Computed values

With r2SCAN with spin–orbit coupling, we obtain for electrons in CaInAlF6 (space group P312) a Seebeck coefficient at room temperature and a carrier concentration of 1e+18 cm⁻³ of -589 uV/K, a Seebeck coefficient at room temperature and a carrier concentration of 1e+19 cm⁻³ of -391 uV/K, a Seebeck coefficient at room temperature and a carrier concentration of 1e+20 cm⁻³ of -202 uV/K and a Seebeck coefficient at room temperature and a carrier concentration of 1e+21 cm⁻³ of -61 uV/K.

With r2SCAN+U, we obtain for NiRbSbF6 (space group #143) an energy above the convex hull of 88 meV atom⁻¹, a volumetric mass density of 4.10 g/cm3 and a DFT+SOC formation energy of -2.511 eV/atom.

With r2SCAN with HSE06 band edges, we obtain for ZrVSi on an AlP(001) substrate (remark: this method failed its lab check) a ΦBn of 0.23 eV and a ΦBp of 2.03 eV.

With r2SCAN+rVV10, we obtain for La5SbSe4 (space group #71) an electronic density of states at the Fermi level N(EF) of 0.56 per eV per atom.

Calculations on Mg2CuGa (space group P21/m) with r²SCAN yield an elastic modulus c44 of 32.8 GPa, an elastic modulus c55 of 18.8 GPa, an elastic modulus c66 of 54.5 GPa, an elastic modulus c15 of 10.3 GPa, an elastic modulus c25 of 5.1 GPa and an elastic modulus c35 of -3.2 GPa.

Calculations on PdZnCl6 (space group #163) with r2SCAN with spin–orbit coupling yield a valence-band spin splitting Δv of 0.00 meV, a spin-splitting parameter α of the valence band of 0.00 eV Å, a conduction-band spin splitting of 0.00 meV and a conduction-band spin-splitting coefficient α of 0.00 eV Å.

With r²SCAN, we obtain for In2AuPtCa (space group #129) a real part of the relative permittivity at 633 nm of -13 and a dielectric loss factor ε″ at 633 nm wavelength of 10.

Calculations on ScCoSr2O5 (space group #4) with HSE06 yield a calculated lowest direct bandgap of 3.43 eV.